{"compound": "Sb1.917Cr0.083S3", "space_group": "Pnma", "system": "random alloy", "method": "r2SCAN+rVV10", "mean nearest neighbour distances (Sb–S) [Å]": 2.67, "mean nearest neighbour distances (Cr–S) [Å]": 2.41}